Simulation summary

When glassy La22.2Hf11.7Pb1.9Te1.9O62.3 is calculated with r2SCAN+rVV10 (remark: a learned potential made the glass), the harmonic cV at 500 K is 0.339 J/g·K and the harmonic cV at 600 K is 0.347 J/g·K.

When glassy SiC0.065N0.234 (mass density 2.630 g cm⁻³) is calculated with r2SCAN+rVV10 (remark: a learned potential made the glass), the harmonic cV at 500 K is 0.875 J/g·K and the harmonic cV at 600 K is 0.911 J/g·K.

We ran r2SCAN+rVV10 on glassy Sn31.8O66.9Sb1.3 (remark: a learned potential made the glass) and found that its harmonic cV at 100 K is 0.153 J/g·K, its harmonic cV at 150 K is 0.231 J/g·K, its harmonic cV at 200 K is 0.293 J/g·K, its harmonic cV at 250 K is 0.339 J/g·K, its harmonic cV at 300 K is 0.373 J/g·K and its harmonic cV at 400 K is 0.418 J/g·K.

When glassy indium-arsenic-selenium (12 at.% In, 28 at.% As and 60 at.% Se) is calculated with r2SCAN+rVV10 (remark: a learned potential made the glass), the harmonic cV at 500 K is 0.299 J/g·K and the harmonic cV at 600 K is 0.300 J/g·K.

We ran r2SCAN+rVV10 on glassy Hf27.7Si8.3O48N16 (remark: a learned potential made the glass) and found that its harmonic cV at 100 K is 0.120 J/g·K, its harmonic cV at 150 K is 0.178 J/g·K, its harmonic cV at 200 K is 0.224 J/g·K, its harmonic cV at 250 K is 0.261 J/g·K, its harmonic cV at 300 K is 0.289 J/g·K and its harmonic cV at 400 K is 0.327 J/g·K.

When glassy Zr31.7Ba5.6O50.2N12.5 is calculated with r2SCAN+rVV10 (remark: a learned potential made the glass), the harmonic cV at 500 K is 0.485 J/g·K and the harmonic cV at 600 K is 0.500 J/g·K.

We ran r2SCAN+rVV10 on glassy germanium-tellurium-selenium (6 at.% Ge, 83 at.% Te and 11 at.% Se) (remark: a learned potential made the glass) and found that its harmonic cV at 500 K is 0.208 J/g·K and its harmonic cV at 600 K is 0.208 J/g·K.

When glassy SiN:H (57 at.% Si, 17 at.% N and 26 at.% H, mass density 2.243 g cm⁻³) is calculated with r2SCAN+rVV10 (remark: a learned potential made the glass), the harmonic cV at 100 K is 0.278 J/g·K, the harmonic cV at 150 K is 0.449 J/g·K, the harmonic cV at 200 K is 0.596 J/g·K, the harmonic cV at 250 K is 0.714 J/g·K, the harmonic cV at 300 K is 0.809 J/g·K and the harmonic cV at 400 K is 0.943 J/g·K.